First-principles data

BaHgSe2 (Amm2) was studied in r2SCAN, where its unit-cell volume (Z = 4) equals 510.0 Å³.